Simulation summary

[r2SCAN] LaCu4Zn2 (I4/mmm): unit-cell volume = 214.5 Å³, number of formula units Z = 2
[PBEsol] Y2TaNbO8 (yttrium tantalum niobium oxide) (C222): unit cell volume = 348.1 Å³, number of formula units Z = 2, volume per atom = 14.51 Å³
[PBEsol] Ca4NAsTe (Cmcm): cell volume = 670.6 Å³, number of formula units Z = 4
[r2SCAN] Cu2InAlS2Se2 (C2): cell volume V = 341.3 Å³, number of formula units Z = 2
[r2SCAN] Mg3Sc4Al intermetallic (P4/mmm): conventional cell volume (Z = 1) = 177.3 Å³, volume per atom = 22.17 Å³
[r2SCAN+rVV10] GeSb2Se5 (P2/m): unit cell volume (32 atoms) = 908.2 Å³
[r2SCAN] Ga8Si (gallium silicide) (P2221): cell volume V = 1460 Å³, number of atoms in the cell = 72
[r2SCAN] Mn2PN3 (Cmc21): unit cell volume = 263.3 Å³, number of atoms in the cell = 24
[PBE] bcc W: cell volume V = 32.34 Å³, number of atoms in the cell = 2
[HSE06] CaZnAs (calcium zinc arsenide) (C2/m): cell volume (12 atoms) = 276.7 Å³
[r2SCAN] HfTi2Sn intermetallic (P4/mmm): cell volume V (4 atoms) = 76.96 Å³, volume per atom = 19.24 Å³
[rigid-ion Morse (force field)] Mn2Sn3O8 (manganese tin oxide) (C2/m): cell volume V (Z = 2) = 341.6 Å³